Simulation summary

When MoPoO6 (R-3) is calculated with r²SCAN+U, the volume of the conventional unit cell (hexagonal axes) is 307.7 Å³, the number of atoms in the cell is 24 and the volume per atom is 12.82 Å³.
When KScTe2 (Cmcm) is calculated with PBEsol, the volume of the conventional unit cell is 502.6 Å³ and the number of formula units Z is 4.
When NiRh2Ga3 (P4/mmm) is calculated with r2SCAN, the volume of the conventional unit cell (6 atoms) is 78.12 Å³.
When Ba6HfTi5O18 (Amm2) is calculated with r²SCAN+rVV10, the volume of the conventional unit cell is 792.0 Å³ and the number of formula units Z is 2.
When RhPS (P213) is calculated with HSE06, the volume of the conventional unit cell is 178.2 Å³ and the number of formula units Z is 4.
We ran PBEsol on Ru2CoNi (P2/m) and found that its volume of the conventional unit cell (4 atoms) is 47.97 Å³.
We ran CHGNet 0.3.0 (machine-learned potential) on ST12 C and found that its volume of the conventional unit cell is 70.96 Å³ and its number of atoms in the cell is 12.
When YTaO4 (Pmma) is calculated with r2SCAN, the volume of the conventional unit cell is 265.0 Å³ and the number of formula units Z is 2.
We ran HSE06 on Ti2N2O (Cmc2_1) and found that its volume of the conventional unit cell is 324.0 Å³ and its number of atoms in the cell is 20.
When MnFe5Ni2 (Pmmm) is calculated with PBEsol, the volume of the conventional unit cell (8 atoms) is 89.23 Å³.
We ran LDA on Fe3As2 (P-3m1) and found that its volume of the conventional unit cell (Z = 1) is 62.21 Å³.
We ran r2SCAN on K2SrTh2Mo6O24 (P-1) and found that its volume of the conventional unit cell is 999.6 Å³ and its number of atoms in the cell is 70.
We ran r²SCAN+rVV10 on BSF (P63mc) and found that its volume of the conventional unit cell is 81.66 Å³, its number of formula units Z is 2 and its volume per atom is 13.61 Å³.
When YI (P-3m1) is calculated with rVV10, the volume of the conventional unit cell (4 atoms) is 142.5 Å³.
We ran PBEsol on ScNbCo2Sb2 (R3m) and found that its volume of the conventional unit cell (hexagonal axes) is 317.2 Å³ and its number of atoms in the cell is 18.
When B3 ZnO is calculated with PBE, the volume of the conventional unit cell (Z = 4) is 99.60 Å³.
We ran PBE+U on Rb4CuFeF8 (I4/mcm) and found that its volume of the conventional unit cell is 1019 Å³ and its number of formula units Z is 4.
We ran PBEsol on In3N2P (P3m1) and found that its volume of the conventional unit cell is 110.5 Å³ and its number of formula units Z is 1.
When ordered GaSb0.5P0.5 (P-4m2) is calculated with PBEsol, the volume of the conventional unit cell is 96.25 Å³ and the number of atoms in the cell is 4.
When Mg3SSe2 (P3m1) is calculated with PBEsol, the volume of the conventional unit cell (12 atoms) is 298.8 Å³.
We ran r²SCAN+rVV10 on Rb3GdF6 (P2_1/c) and found that its volume of the conventional unit cell (Z = 2) is 414.2 Å³.
We ran PBEsol on TaVN (P-3m1) and found that its volume of the conventional unit cell is 70.83 Å³, its number of atoms in the cell is 6 and its volume per atom is 11.80 Å³.
When Ni3TlPbS2 (R-3m) is calculated with r2SCAN, the volume of the conventional unit cell (hexagonal axes) is 366.7 Å³ and the number of atoms in the cell is 21.
We ran r2SCAN on SrMnAl3 (Pm-3m) and found that its volume of the conventional unit cell (5 atoms) is 105.5 Å³ and its volume per atom is 21.11 Å³.